- orthorhombic ordered ZnGe₀.₅Si₀.₅N₂ (Pmn2₁): DD-RSH-CAM with spin-orbit coupling calculated DD-RSH-CAM minimum direct gap minus fundamental gap 0.03 eV
- orthorhombic BaBS₃ (Pnnm): DD-RSH-CAM with spin-orbit coupling calculated DD-RSH-CAM minimum direct gap minus fundamental gap 0.12 eV
- zinc blende BeS: DD-RSH-CAM calculated DD-RSH-CAM minimum direct gap minus fundamental gap 2.77 eV
- Cu2Ta4O11 (C2/c): DD-RSH-CAM with spin-orbit coupling calculated DD-RSH-CAM minimum direct gap minus fundamental gap 0.29 eV
- chalcopyrite-type ZnGeP₂: DD-RSH-CAM with spin-orbit coupling calculated DD-RSH-CAM minimum direct gap minus fundamental gap 0.12 eV
- CaTiGeO5 (C2/c): DD-RSH-CAM with spin-orbit coupling calculated DD-RSH-CAM minimum direct gap minus fundamental gap 0.08 eV
- chalcopyrite BeGeP₂: DD-RSH-CAM with spin-orbit coupling calculated DD-RSH-CAM minimum direct gap minus fundamental gap 0.24 eV
- zircon-type NbBO₄: DD-RSH-CAM with spin-orbit coupling calculated DD-RSH-CAM minimum direct gap minus fundamental gap 0.03 eV